formula; symmetry; theory; result
FeIr3; P4/mmm, tetragonal; LDA; volume of the conventional unit cell (4 atoms) 52.30 Å³
BaAu4Bi12; Im-3, cubic; r2SCAN+rVV10; "volume of the unit cell 1050 Å³; number of atoms in the cell 34"
KCu4AsS4; P21; PBE; "conventional cell volume 400.2 Å³; number of formula units Z 2; volume per atom 20.01 Å³"
Au2Te2Se; C2/m; SCAN+rVV10; "volume of the conventional unit cell 228.4 Å³; number of atoms in the cell 10"
Pt5AlP; P4/mmm, tetragonal; PBEsol; volume of the unit cell (Z = 1) 103.4 Å³
Cu3Mn3Te2O16; Cm, monoclinic; r2SCAN+U; "cell volume (Z = 2) 534.2 Å³; volume per atom 11.13 Å³"
Ti2RuFe; P4/mmm, tetragonal; PBE; unit cell volume (Z = 1) 55.13 Å³
KZnP; P63/mmc; r2SCAN+rVV10; "unit cell volume (6 atoms) 142.4 Å³; volume per atom 23.73 Å³"
CsCl-type TlCl; -; HSE06; "volume of the conventional unit cell (2 atoms) 58.48 Å³; volume per atom 29.24 Å³"
CaMgSi; P4/nmm, tetragonal; PBEsol; "volume of the unit cell 136.8 Å³; number of formula units Z 2"
2H-SnS2; P-3m1; PET-MAD-S 1.6+D3(BJ) (machine-learned potential); unit cell volume (Z = 1) 68.67 Å³
Pb5Ge3O11; P3, trigonal; optB86b-vdW; "unit cell volume 978.7 Å³; number of formula units Z 3"
MnAs; P6_3/mmc, hexagonal; r²SCAN; "cell volume V 85.68 Å³; number of formula units Z 2; volume per atom 21.42 Å³"
1T-HfS2; P-3m1, trigonal; r2SCAN+D3(BJ); unit cell volume (3 atoms) 67.06 Å³
LaAlSi2; P-3m1, trigonal; PBEsol; "conventional cell volume (Z = 2) 168.7 Å³; volume per atom 21.09 Å³"
AcCuBi2; P4/nmm, tetragonal; r2SCAN+rVV10; "unit cell volume 226.1 Å³; number of formula units Z 2"